{"compound": "ZnAuLa2Si2", "space_group": "P-6m2", "method": "r²SCAN", "bulk modulus [GPa]": 84.7}
{"compound": "SnNbTiHf(110)", "space_group": "P4mm", "system": "12.3 Å slab", "method": "HSE06", "work function Φ [eV]": 4.5}
{"compound": "In2ZnCa", "space_group": "Cmcm", "method": "r²SCAN", "remark": "metallic, and in good metals electrons carry most of the heat", "Pugh's ratio B/G": 2.26, "longitudinal sound velocity v_L [km/s]": 3.62, "sound velocity v_T (shear mode) [km/s]": 1.91, "mean acoustic wave velocity [km/s]": 2.14, "Θ_D [K]": 222, "lower limit of lattice thermal conductivity [W m-1 K-1]": 0.50}
{"compound": "Pd2YGe2", "space_group": "I4/mmm", "system": "ε_[100] = +1%, uniaxial", "method": "HSE06", "wavenumber of the lowest-lying optical phonon at the Brillouin zone centre (negative if imaginary) [cm-1]": 77.36}
{"compound": "AlVNb2B8", "space_group": "P6/mmm", "method": "r²SCAN", "compression modulus [GPa]": 258}
{"compound": "Cu2YLaO2Se2", "space_group": "P4mm", "method": "r²SCAN", "high-frequency relative permittivity": 7.13, "lattice contribution to the permittivity ε_latt": 12.6, "index of refraction": 2.67, "birefringence Δn": 0.216, "R (below E_g)": 0.207, "high-frequency polarizability α_∞ [Å³ per formula unit]": 22.1}
{"compound": "melt-quenched amorphous Ge3Te2Se5", "method": "r2SCAN+rVV10", "remark": "a learned potential made the glass; this method failed its lab check; its conductivities tend to be low", "harmonic Allen-Feldman heat conductivity at 300 K [W m-1 K-1]": 0.140, "300 K thermal diffusivity [mm²/s]": 0.113}
{"compound": "Al2Ga3Hf3", "space_group": "Cmcm", "method": "r²SCAN", "formation enthalpy [eV/atom]": -0.5}
{"compound": "Mg2CuGeSe4", "space_group": "I-42m", "method": "r2SCAN+rVV10", "modulus of rigidity [GPa]": 7.2, "modulus of elasticity in tension [GPa]": 20.8, "Poisson's ratio ν": 0.44, "D_calc [g/cm^3]": 4.20, "bulk modulus [GPa]": 53.8, "A_U": 12}
{"compound": "CuMnTi2", "space_group": "P4/mmm", "method": "r²SCAN", "remark": "metallic, and in good metals electrons carry most of the heat", "Pugh's ratio B/G": 2.86, "longitudinal sound velocity v_L [km/s]": 6.10, "sound velocity v_T (shear mode) [km/s]": 2.98, "mean acoustic wave velocity [km/s]": 3.35, "Θ_D [K]": 417, "lower limit of lattice thermal conductivity [W m-1 K-1]": 1.2}
{"compound": "Cr on GaN(0001)", "method": "r²SCAN", "interface energy per unit area [J m⁻²]": 1.71}
{"compound": "ye'elimite (Ca4Al6O12(SO4))", "space_group": "I-43m", "method": "r²SCAN", "single-crystal elastic constant C11 [GPa]": 115, "single-crystal elastic constant C12 [GPa]": 82.9, "single-crystal elastic constant C44 [GPa]": 41.3}
{"compound": "Pd6BP", "space_group": "R-3", "method": "r²SCAN", "CIE L*": 76, "CIELAB red-green coordinate a*": 1, "CIE 1976 b* coordinate": 3, "CIELAB chroma C*": 4}
{"compound": "EuAsO3", "space_group": "P21/m", "method": "r²SCAN", "saturation magnetization [T]": 1.06, "spin polarization at the Fermi level [%]": 75}
{"compound": "Ca6GeO8", "space_group": "Fm-3m", "system": "at a temperature of 300 K", "method": "r²SCAN", "wavenumber below which modes carry 50% of the heat in a polycrystal with 100 nm grains [cm-1]": 104, "wavenumber below which modes carry 90% of the heat in a polycrystal with 100 nm grains [cm-1]": 272}
{"compound": "SnCu3", "space_group": "P6_3/mmc", "method": "HISS", "N(E) within ~0.4 eV of E_F [states/eV per atom]": 0.222}
{"compound": "ordered Sn0.5Ge0.5O2", "space_group": "Cmmm", "method": "r²SCAN", "atomic volume [Å³ per atom]": 11}
{"compound": "InTeS", "space_group": "P2_1", "method": "r2SCAN+rVV10", "compression modulus [GPa]": 14}
{"compound": "AlAg2BTe2Se2", "space_group": "C2", "method": "HSE06", "remark": "doubtful: it includes the strain energy of another functional's geometry", "ΔE_mix vs. I-4 Ag2AlBSe4 and I-4 Ag2AlBTe4 [meV per atom]": 12.19}
{"compound": "TeSe2", "space_group": "P21", "system": "electrons", "method": "HSE06+SOC", "peak relaxation-time-normalized power factor at 300 K with S at least 100 μV K⁻¹ in absolute value [×10¹⁰ W/(m K² s)]": 11}
{"compound": "Cs6Ta5ReOCl4F30", "space_group": "P1", "system": "(1-31) surface", "method": "r2SCAN+rVV10", "remark": "perhaps lowered by a distortion", "γ_surf [J m⁻²]": 0.2}
{"compound": "Y2O2S", "space_group": "P-3m1", "system": "lattice fixed to that of Bi2O2S", "method": "PBEsol", "wavenumber of the lowest-lying optical phonon at the Brillouin zone centre (negative if imaginary) [cm-1]": 115.9}
{"compound": "L12 CrPt3", "space_group": "Pm-3m", "system": "+2.25% biaxial strain in the (110) plane, other dimensions held", "method": "PET-OMat-S (machine-learned potential)", "wavenumber of the lowest-lying optical phonon at the Brillouin zone centre (negative if imaginary) [cm-1]": 98.61}
{"compound": "ordered InTe0.5S0.5", "system": "P_{S} in a sheet, sublattice concentration 1/9", "method": "PBEsol", "total spin magnetic moment of the cell [Bohr magnetons]": 0.982, "largest atomic spin magnetic moment [Bohr magnetons]": 0.223}
{"compound": "UCu2Na2Se4", "space_group": "C2/m", "method": "r²SCAN", "magnetic moment [μB per atom]": 0.0}
{"compound": "FrBiSe2O8", "space_group": "R-3", "method": "r2SCAN+SOC", "r²SCAN energy gap with spin-orbit interaction [eV]": 3.40}
{"compound": "Ti4Cu2Co", "space_group": "R-3m", "method": "PBEsol+DMFT", "largest local d moment surviving at long times in the paramagnet [Bohr magnetons]": 0.146, "maximum instantaneous local moment of a d shell [Bohr magnetons]": 1.670, "quasiparticle mass enhancement": 1.190}
{"compound": "SnCu2MgSe4", "space_group": "P-42m", "system": "S_{Se}, sublattice concentration 1/16", "method": "PBEsol", "remark": "doubtful: the average over energy may be far from the value at the Fermi level itself, and can even change the other way", "N(E) within ~0.4 eV of E_F [states/eV per atom]": 0.213}
{"compound": "FeLa4Sb2Se10", "space_group": "Pbcm", "method": "PBE+D3", "remark": "D3 may have made this false", "spin moment per Fe atom [Bohr magnetons]": 3.02}
{"compound": "Cmcm YSi(111) on top of Fm-3m Ir2P(110)", "method": "r2SCAN+rVV10", "ideal work of separation (W_sep) [J m⁻²]": 3.52, "minimum distance across the interface d_min [Å]": 2.37, "CPD [eV]": -1.45}
{"compound": "melt-quenched amorphous Si3N4", "system": "Ca_{i}, mean value for the sites sampled", "method": "HSE06", "remark": "this method missed its lab check in oxides; a learned potential made the glass; only 1 of 6 sites gave a value", "+1 → +2 charge transition level above the valence band top, atoms fixed in the relaxed structure of charge state +1 [eV]": -0.03, "E_c − E_vert(+1→+2) [eV]": 3.95, "+1 → 0 charge transition level above the valence band top, atoms fixed in the relaxed structure of charge state +1 [eV]": 3.00, "E_c − E_vert(+1→0) [eV]": 0.91}
{"compound": "C7H8BBrO3", "space_group": "P-1", "method": "r2SCAN+rVV10", "H–O nearest-neighbor distance [Å]": 0.97, "C–H nearest-neighbor distance [Å]": 1.08, "B–O nearest-neighbor distance [Å]": 1.36, "C–O nearest-neighbor distance [Å]": 1.36, "shortest C–C bond length [Å]": 1.38, "C–Br nearest-neighbor distance [Å]": 1.91}